{"formula": "C10H10Cl4MnN2", "sg": "#15", "xc": "r2SCAN+rVV10", "N phonon band center [cm-1]": 799, "H phonon band center [cm-1]": 1684, "Mn phonon band center [cm-1]": 142, "C phonon band center [cm-1]": 870, "Cl phonon band center [cm-1]": 144}
{"formula": "In2SnSe", "sg": "#122", "xc": "r2SCAN+rVV10", "DOS-weighted average phonon frequency ωav [cm-1]": 116, "Debye temperature from the mean phonon frequency [K]": 223, "largest frequency gap in the phonon band structure [cm-1]": 0, "vibrational zero-point energy [meV per atom]": 21.6, "gravimetric heat capacity at constant volume (298 K) [kJ/(kg K)]": 0.226}
{"formula": "LaRuGe", "sg": "#129", "xc": "DFT (r2SCAN)", "La phonon band center [cm-1]": 97, "Ru phonon band center [cm-1]": 160, "Ge phonon band center [cm-1]": 177}
{"formula": "NaVSe2", "sg": "#166", "xc": "DFT (r2SCAN)", "DOS-weighted average phonon frequency ωav [cm-1]": 152, "Debye temperature from the mean phonon frequency [K]": 291, "largest frequency gap in the phonon band structure [cm-1]": 0, "vibrational zero-point energy [meV per atom]": 28.3, "gravimetric heat capacity at constant volume (298 K) [kJ/(kg K)]": 0.410}